Calculated properties

rVV10 run on ZrV2S3Se3 (space group P3m1) (remark: another spin order may be lower) finished: total magnetic moment = 2.12 μB per formula unit
HSE12s run on BaFe4O7 (space group P6_3/m) (remark: not the ground state) finished: total magnetic moment = 20.00 μB per formula unit
r2SCAN+rVV10 run on TlIrCl6 (space group R-3m) finished: total magnetic moment = 0.00 μB per formula unit
DFT-HSE06 run on Fe5Ni4Si3 (space group C2/m) (remark: another spin order may be lower) finished: total magnetic moment = 14.83 μB per formula unit
DFT-r2SCAN run on SrYIn (space group P63/mmc) finished: total magnetic moment = 0.00 μB per formula unit
TASK run on Sr2VInAl2S8 (space group P-42m) (remark: another spin order may be lower) finished: total magnetic moment = 2.00 μB per formula unit
DFT-PBEsol run on ZrGeAs (space group P4/nmm) finished: total magnetic moment = 0.00 μB per formula unit
DFT-r2SCAN run on Ni10Ge2BTe3 (space group Amm2) (remark: the magnetic order is undecided) finished: total magnetic moment = 0.93 μB per formula unit
vdW-DF-cx run on CoPtCu5 (space group Cm) (remark: another spin order may be lower) finished: total magnetic moment = 1.60 μB per formula unit
DFT-r2SCAN run on TiF4 (space group I4/mmm) finished: total magnetic moment = 0.00 μB per formula unit